First-principles data

* As1 C1 Cr4 Zn2 [P-3m1]: PBEsol formation energy from the elements 0.1 eV atom⁻¹
* MgZn5Se4Te2 [P31m]: r2SCAN hole effective mass (harmonic mean over directions) 0.326 m0
* RhZn5 [P-62m]: r2SCAN R at λ = 450 nm 44 %, R at λ = 550 nm 51 %, R at λ = 633 nm 63 %, R at λ = 650 nm 64 %
* junction between AlAs0.75Sb0.25 and Ge (substrate: ZnSe0.9375Te0.0625(110)): HSE06+SOC valence band offset Ev(first layer) − Ev(second layer) -0.780 eV, theoretical energy gap of the first layer 1.343 eV, theoretical energy gap of the second layer 0.641 eV
* Bi1 O3 Y3 [C2/m]: r2SCAN electron effective mass m* 2.00 m0
* Y3CoSn [P21/m]: r2SCAN ρλ figure of merit along the worst transport axis 71.6 ×10⁻¹⁶ Ω m², spin polarisation of the current 55 %
* Ag2 Mg1 Se4 Ti1 [I-4], neutral silver-on-titanium antisite, 32-atom cell, from the pure elements: r²SCAN+rVV10 formation energy E_f 5.2 eV
* Sr4HfTi3O12 [Cmmm]: HSE06 theoretical Eg 3.4 eV
* Mg5 Pd4 Zn1 [P4/mmm]: r2SCAN absorption cross section per unit volume of a small sphere in water from 400 to 700 nm 23 μm²/μm³, absorption cross section per unit volume of a small sphere in water from 700 to 1350 nm 2.5 μm²/μm³
* Mn1 S8 Zr4 [F-43m]: r2SCAN elastic stiffness C11 84.0 GPa, elastic stiffness C12 47.9 GPa, elastic stiffness C44 26.7 GPa
* Ca2 Cr1 F6 [P21/c]: r²SCAN+U saturation magnetization 0.32 T
* As1 Ni2 Se2, nanosheet: vdW-DF DOS within ~0.2 eV of EF 0.514 states/eV per atom
* Ba1 Ca1 S4 Se1 Sn1 Sr2 [P1]: r²SCAN+rVV10 formation energy from the elements -2.0 eV atom⁻¹
* LaMgZn2Ge2 [P-3m1]: r2SCAN ρλ figure of merit along the worst transport axis 36.4 ×10⁻¹⁶ Ω m²
* C24H24MnN6O4 [P-1]: r²SCAN+rVV10 shifted to the HSE06 gap lowest photon energy with direct absorption coefficient α_dir ≥ 1 μm⁻¹ 3.46 eV, theoretical absorption onset relative to the band gap 0.00 eV, lowest photon energy with direct absorption coefficient α_dir ≥ 10 μm⁻¹ 3.60 eV, 589 nm absorption coefficient due to k-conserving transitions 0.00 per μm, photovoltaic efficiency limit of a 0.5 μm film from direct optical transitions 1.3 %
* Bi2FePd3O8 [P-1]: r²SCAN+U net magnetic moment μ 0.3 μB per atom